DFT results

Crystal & Symmetry & Functional & Result \\
\hline
In2GeTe & I-42d & r2SCAN+rVV10 & energy above the convex hull 6 meV atom⁻¹; atomization energy per atom 3.18 eV/atom; calculated density 5.54 g/cc; formation energy E_f calculated with spin–orbit coupling (SOC) -0.212 eV/atom \\
In2IrNd & Cmcm & DFT-r2SCAN & interband contribution to ε_2 at 3 eV 18; interband contribution to ε_2 at 5 eV 8.5 \\